Calculated properties

Sr2BaIn (space group P4mm) by HSE06 => calculated energy band gap 0.0 eV
iron nickel boride (Fe<sub>2</sub>NiB) (space group #82), (211) surface plane by r2SCAN => γ<sub>surf</sub> 2.6 J/m2
BaB<sub>2</sub>Se<sub>6</sub>(001) grown on La<sub>2</sub>TiO<sub>5</sub>(001) by r2SCAN+rVV10 with HSE06 band edges => valence band offset of BaB<sub>2</sub>Se<sub>6</sub> with respect to La<sub>2</sub>TiO<sub>5</sub> 1.30 eV, conduction band offset of BaB<sub>2</sub>Se<sub>6</sub> with respect to La<sub>2</sub>TiO<sub>5</sub> -1.20 eV
a-Te<sub>0.476</sub>Se<sub>0.224</sub>Ge<sub>0.21</sub>As<sub>0.09</sub> by a learned potential => ρ 4.923 g cm⁻³, number density n 29.519 atoms/nm³, average coordination 2.581
ordered In<sub>0.125</sub>Ga<sub>0.75</sub>Al<sub>0.125</sub> (space group #123) by r2SCAN => plasma energy ħω_p 10.12 eV, root-mean-square Fermi velocity 14.4 ×10⁵ m/s, ρλ 7.18 ×10⁻¹⁶ Ω m², lowest free-carrier plasma energy 9.85 eV, largest principal plasma frequency 10.24 eV, resistivity scaling figure of merit ρλ for the best axis 7.03 ×10⁻¹⁶ Ω m²
Nb-V-Ru compound NbV<sub>6</sub>Ru<sub>5</sub> (space group #65) by r2SCAN => spin wave (SW) bandwidth W<sub>SW</sub> 267 meV
cesium telluride (Cs<sub>2</sub>Te<sub>5</sub>) (space group #12) by PET-MAD-S 1.6 (machine-learned potential) => lowest optical phonon frequency at Γ (imaginary shown as negative) 35.79 cm⁻¹
2H-AlN, boron-germanium pair (B<sub>Al</sub>–Ge<sub>Al</sub>) by HSE06 (remark: shallow levels aren't counted) => highest stable charge state q<sub>max</sub> 1 e, lowest stable charge state -1 e
Sr<sub>2</sub>Ag<sub>2</sub>SbP (space group #187) by r2SCAN+rVV10 => DOS at the Fermi level (SOC included) 0.004 per eV per atom
Nb2Te3S (space group P3m1) by r2SCAN+rVV10 => mean Bader charge on niobium atoms 1.33 e, mean Bader charge on tellurium atoms -0.56 e, mean Bader charge on sulfur atoms -0.98 e
Pt-Ag compound Pt<sub>7</sub>Ag (space group #225) by r2SCAN => distance between the nearest platinum and silver atoms 2.79 Å, shortest Pt–Pt bond length 2.79 Å
yttrium rhodium telluride (YRhTe) (space group #216), p-type carriers by r2SCAN+SOC (remark: The undoped crystal's own electrons and holes change the coefficient by 10 μV/K or more up to 10¹⁹ per cm³ at 900 K, and the second set's often at heavier doping and lower temperature too. Those values hang on the gap, and on giving electrons and holes the same relaxation time. r2SCAN usually makes a gap too narrow. HSE06 gives these bands a gap of 0.79 eV) => max. power factor/τ (Seebeck magnitude ≥ 100 μV/K, T = 300 K) 4.8 ×10¹⁰ W/(m K² s), max. power factor/τ (Seebeck magnitude ≥ 100 μV/K, T = 600 K) 19 ×10¹⁰ W/(m K² s), max. power factor/τ (Seebeck magnitude ≥ 100 μV/K, T = 900 K) 41 ×10¹⁰ W/(m K² s)
Y-Co-Rh compound Y<sub>2</sub>CoRh (space group #123) by r2SCAN => hyperbolic spectral bandwidth Δ(ħω) 0.00 eV, average interband ε₂ between 800 and 2500 nm 45
Na4CdAs2 (space group R-3m), +1.2% biaxial strain in the (0001) plane by PBEsol+D3(BJ) => calculated energy band gap 0.4 eV
C<sub>3</sub>H<sub>10</sub>Cl<sub>2</sub>N<sub>2</sub> (space group #14) by r2SCAN+SOC => r2SCAN gap with SOC 5.33 eV
Co<sub>2</sub>GeTe<sub>5</sub> (space group #10) by r2SCAN+rVV10 => average volume per atom 24 Å³/atom
SrGeO<sub>2</sub> (space group #11) by PBEsol => G 35 GPa, modulus of elasticity in tension 91 GPa
lanthanum yttrium indium nitride (La<sub>2</sub>YInN) (space group #123) by r2SCAN+rVV10 => ε″ (interband, 0.5 eV) 2.5, ε″ (interband, 0.75 eV) 8.9, ε″ (interband, 1 eV) 20, ε″ (interband, 1.25 eV) 24, ε″ (interband, 1.5 eV) 36, ε″ (interband, 2 eV) 16
rutile-type IrO<sub>2</sub>, evaluated at temperature T = 600 K by r2SCAN (remark: metallic, and in good metals electrons carry most of the heat; by r2SCAN, their part is 85 W/(m K) at 300 K; the lattice part leaves out scattering by electrons, so may be too high) => lattice thermal conductivity κ<sub>L</sub> 69 W/m·K, κ<sub>lat</sub> without phonon-isotope scattering 70 W/m·K, lattice thermal conductivity at a grain size of 100 nm 37 W/m·K, lattice thermal diffusivity α<sub>L</sub> 20 mm²/s, volumetric heat capacity at constant volume 3.50 MJ/(m³ K), heat-capacity-weighted mean anharmonic linewidth relative to frequency (%) 0.71
hafnium titanium niobium nitride (HfTi<sub>4</sub>NbN<sub>6</sub>) (space group #123), titanium-site manganese (site 2 of 2), on 1 of 16 sublattice sites by PBEsol => energy of substitution 3.4 eV
MnPS<sub>4</sub> (space group #12), evaluated at temperature T = 600 K by r2SCAN+rVV10 => cubic anharmonic force as a percentage of the harmonic force at classical thermal displacements 22, percent 4-phonon contribution to τ⁻¹ of heat-carrying phonons 11, coherence contribution to lattice thermal conductivity in percent 3
Ti3Si (space group I4/mmm) by r2SCAN => average volume per atom 16 Å³/atom
InGaF4 (space group Cmcm) by r2SCAN => Ga NQCC (absolute value) 26.2 MHz, highest Ga NQR frequency 13.1 MHz
zinc niobium selenide (ZnNb<sub>4</sub>Se<sub>8</sub>) (space group #194) by r2SCAN => calculated energy band gap 0.0 eV